Calculated properties

Hf2TaN3 (C2/m) by LDA (VWN) → density of states N(E) averaged over approximately E_F ± 0.4 eV 0.326 states/eV per atom
PaPt5 (F-43m) by DFT (r2SCAN) → first moment of the normalized protactinium partial phonon density of states 88 cm^-1, first moment of the normalized platinum partial phonon density of states 112 cm^-1
PdMgSc2 (P4/mmm) by DFT (r2SCAN) → worst-axis ρ_0λ 16.2 ×10⁻¹⁶ Ω m²
β-HgB4O7 by DFT (r2SCAN) → number of electrons in occupied 5d states per Hg atom 10, mean energy of the filled mercury 5d states measured from the valence band edge -4.71 eV, number of electrons in occupied 2p states per B atom 1.1, mean energy of the filled boron 2p states measured from the valence band edge -6.00 eV, number of electrons in occupied 2p states per O atom 4.9, mean energy of the filled oxygen 2p states measured from the valence band edge -3.55 eV
usovite-type Fe2MnCaBa2F14 by r2SCAN+U → number of electrons in occupied 2p states per F atom 5.7, mean energy of the filled fluorine 2p states measured from the valence band edge -4.33 eV
K2NiF4-type Ca2GeO4 (I4/mmm), -1.5% biaxial strain in the (001) plane by DFT (r2SCAN) → calculated band gap E_g 4.13 eV
AlSiO4H (P2_1/c), (10-2)-oriented surface, O-terminated, with O and SiH beneath, from the bulk band edges by DFT (r2SCAN) → surface ionization potential 8.54 eV
Ra2UO2(PO4)2 (C2/m) by DFT (r2SCAN) → V/N 16.6 A^3/atom
UK2AsS5 (Cmc2_1) by r2SCAN+rVV10 → minimum arsenic–sulfur bond distance d_min 2.15 Å, minimum uranium–sulfur bond distance d_min 2.46 Å, minimum potassium–sulfur bond distance d_min 3.15 Å
Sn4Ir3RhBa2 (P-4m2), neutral Ba monovacancy, 30-atom cell by DFT (r2SCAN) → density of states N(E) averaged over approximately E_F ± 0.4 eV 0.565 states/eV per atom
Ga3CoY3Si2 (P-62m) by DFT (r2SCAN) → slope of ln(magnetic moment) vs. ln(volume) 12.9, bulk modulus −V(∂P/∂V) 91.1 GPa
Zr2S4Br3Cl (P1) by r2SCAN+D3(BJ) → lowest zone-center optical phonon frequency (negative if imaginary) 69.05 cm^-1
Zr2NiRuSb2 (I-42d) by DFT (r2SCAN) → maximum e_33 over all directions 0.41 C m⁻², largest longitudinal piezoelectric charge coefficient 3.0 pC/N, largest shear component of the piezoelectric strain tensor 5.7 pC/N, magnitude of the hydrostatic piezoelectric coefficient d_h 0.0 pC/N, maximum longitudinal piezoelectric voltage coefficient 13.2 mV m/N, largest squared electromechanical coupling coefficient for thickness vibration 0.3 %
CaY3Sb4 (P2/c) by r2SCAN+rVV10 → V/N 30.1 A^3/atom
Ga2Mg2Se2S3 (P-3m1) by r2SCAN+rVV10 → phonon contribution to the Helmholtz free energy (T = 50 K) 38 meV atom⁻¹, phonon contribution to the Helmholtz free energy (T = 100 K) 35 meV atom⁻¹, phonon contribution to the Helmholtz free energy (T = 200 K) 20 meV atom⁻¹, phonon contribution to the Helmholtz free energy (T = 298 K) -6 meV atom⁻¹, phonon contribution to the Helmholtz free energy (T = 600 K) -126 meV atom⁻¹, phonon contribution to the Helmholtz free energy (T = 1000 K) -345 meV atom⁻¹
URb2Cl4F2 (C2/m) by r2SCAN+U → average Bader volume per Rb atom 28.5 Å^3, average Bader volume per U atom 18.6 Å^3, average Bader volume per Cl atom 33.9 Å^3, average Bader volume per F atom 18.3 Å^3
AuI (P42/ncm), (001) surface, ending in I over 2 Au by r2SCAN+rVV10 → cleavage energy E_cl 18.4 meV/Å², average surface stress (f_xx + f_yy)/2 (positive in tension) 0.0 N/m
NiSc6Te2 (P-62m) by DFT (r2SCAN) → slope of ln(magnetic moment) vs. ln(volume) 0.38, bulk modulus −V(∂P/∂V) 77.2 GPa
Ce3Si2S8Cl (C2/c) by DFT (r2SCAN) → electric field gradient V_zz at Si -0.88 ×10²¹ V/m², Si-site field-gradient asymmetry parameter 0.11, electric field gradient V_zz at Cl -5.49 ×10²¹ V/m², Cl-site field-gradient asymmetry parameter 0.10, magnitude of the Cl quadrupole coupling constant 10.8 MHz, highest ν_NQR(Cl) 5.43 MHz
Pb2Rb2Se3 (I2_13), neutral Se monovacancy, Se-rich by r2SCAN+rVV10 → formation enthalpy 2.56 eV
Ni3CdFr4F12 (R-3m) by r2SCAN+U → calculated band gap E_g 4.64 eV
double perovskite PtMgLa2O6, (010)-oriented surface, terminated by 2 O, with La beneath, from the bulk band edges by hybrid DFT (HSE06) → E_vac − E_CBM 2.31 eV
Zn4Mg2Se5Te (Cm) by hybrid DFT (HSE06) → calculated minimum direct band gap 2.047 eV
NbCsCl6 (C2/c) by hybrid DFT (HSE06) → calculated band gap E_g 3.40 eV
SnCdO2 (Pmn2_1) by DFT (r2SCAN) → V/N 16.0 A^3/atom
NaIO3 (Pnma) by DFT (r2SCAN) → u_rms(O) along a at 298 K 0.130 Å, b-axis RMS displacement of O at 298 K 0.137 Å, u_rms,∥c(O, 298 K) 0.118 Å
D019 Co3W (P6_3/mmc) by DFT (PBEsol) → density of states N(E) averaged over approximately E_F ± 0.2 eV 0.757 states/eV per atom, spin polarisation near the Fermi level -1.82 %, highest spin magnetic moment among all atomic sites 0.308 μB
RhV3Hf2 (R-3m) by DFT (r2SCAN) → V/N 16.1 A^3/atom
BaYMnO4 (Pnma) by hybrid DFT (HSE06) → calculated band gap E_g 1.99 eV
MnLiS2 (Pnnm) by r2SCAN shifted to the HSE06 gap → n_∞ 3.07, ion-clamped dielectric constant 9.43, index of refraction at 589 nm 3.95, long-wavelength refractive-index anisotropy 0.428, birefringence value (Δn) at λ = 589 nm 0.306, direct absorption onset at α = 1 μm⁻¹ 1.92 eV
AlGa2AsTe3 (Cm), at 300 K by r2SCAN+rVV10 → frequency at 50% cumulative lattice thermal conductivity for 100 nm grains 55 cm^-1, frequency at 90% cumulative lattice thermal conductivity for 100 nm grains 100 cm^-1
TaCoO3 (R-3) by DFT (r2SCAN) → lowest zone-center optical phonon frequency (negative if imaginary) 88.80 cm^-1